Crystal	Functional	Remark	Result
Fm-3m PaAs(100) on P-4m2 HgCdTe2(001) [zincblende (100)]	r2SCAN+rVV10 with HSE06 band edges	this method failed a lab check: a barrier's change between two metals on one substrate	φBn -0.28 eV; φBp 0.71 eV
Au(111)/SrTa2O6(100) interface	r2SCAN+rVV10 with HSE06 band edges	this method failed a lab check: a barrier's change between two metals on one substrate	φBn 1.19 eV; φBp 3.61 eV
Fe(110) coating on NaF(110) (rock salt structure)	r2SCAN+rVV10 with HSE06 band edges	-	φBn 2.77 eV
CuAl2(211)/LaTaO4(011) interface	r2SCAN+rVV10 with HSE06 band edges	this method failed a lab check: a barrier's change between two metals on one substrate	φBn 0.51 eV; φBp 4.49 eV
Imm2 Cu2GeTe3(010) on P63/m Ba4Ta2O9(10-10)	r2SCAN+rVV10 with HSE06 band edges	this method failed a lab check: a barrier's change between two metals on one substrate	φBn 3.61 eV; φBp 1.99 eV
Ru(0001) on YOF(0001) (rhombohedral oxyfluoride structure)	r2SCAN+rVV10 with HSE06 band edges	-	φBn 2.95 eV
HfRu(110)/tetragonal BaTiO3(110) interface	r2SCAN+rVV10 with HSE06 band edges	this method failed a lab check: a barrier's change between two metals on one substrate	φBn 0.0155 eV; φBp 3.27 eV
TiZn2/AlN(000-1)	r2SCAN with HSE06 band edges	this method failed its lab check	φBn 2.09 eV; φBp 3.52 eV